DFT results

According to r2SCAN+U and HSE06, CaFeO8P2Sr (P-1) has a static k value of 8.6.